First-principles data

crystal & space group & functional & result \\
\hline
lanthanum indium sulfide (LaInS₂) & R3m & vdW-DF2 & cell volume V (hexagonal axes) 383.3 Å³; number of atoms in the cell 12 \\
SiGe & Imm2 & LDA & unit cell volume 175.4 Å³; number of atoms in the cell 8 \\
calcium peroxide & Immm & optB88-vdW & cell volume 77.86 Å³; number of formula units Z 2 \\
molybdenum phosphide & P-6m2 & LDA & volume of the conventional unit cell (2 atoms) 27.99 Å³; volume per atom 14.00 Å³ \\
TlSbF₄ & C2 & WC & unit cell volume 226.5 Å³; number of atoms in the cell 12; volume per atom 18.87 Å³ \\
ordered BeSn₀.₅Si₀.₅As₂ & I-4 & r²SCAN+rVV10 & unit cell volume (16 atoms) 325.8 Å³ \\
Ti₂CoIr₂AgAl₂ & P-4m2 & r2SCAN & volume of the unit cell (8 atoms) 114.9 Å³ \\
intermetallic Fe₈PtNi₃ & P-3m1 & MACE-MPA-0 (machine-learned potential) & cell volume 148.1 Å³; number of atoms in the cell 12 \\